First-principles data

Compound; Symmetry; Case; Theory; Remark; E_surf [J/m2]
AgAlSi2AsP3; P1; (111) surface; DFT (r2SCAN); may be polar; 0.8
RbHfF5; Cmce; (110) surface; DFT (r2SCAN); -; 0.3
Bi2PdZr6 (10-10) surface; P-62m, No. 189; outermost layer Zr, subsurface Bi; DFT (r2SCAN); -; 1.4
Sn3Se4 (130) surface; Cmmm, No. 65; -; r²SCAN+rVV10; -; 0.3
PdMnS2 (11-20) surface; R-3m, No. 166; film 4.7 angstroms in thickness; DFT (PBEsol); -; 0.8
Ru3CoSb9Te3 (11-20) surface; R3, No. 146; without spin polarization; DFT (r2SCAN); -; 0.9
BiAl2Se4; P4/nnc; (211) surface; r²SCAN+rVV10; -; 0.5
In2PAs (110) surface; Pca2_1, No. 29; film 10.3 angstroms in thickness; r²SCAN+rVV10; -; 0.9